With DFT (PBE), we obtain for GaAlNAs in Pmm2 a DOS near EF (about ±0.2 eV) of 0.158 states/eV per atom and a ⟨vF⟩ of 4.607 10⁵ m/s.